First-principles data

[rev-vdW-DF2] monoclinic Si5O6 (P2_1/c): conventional cell volume (Z = 2) = 226.9 Å³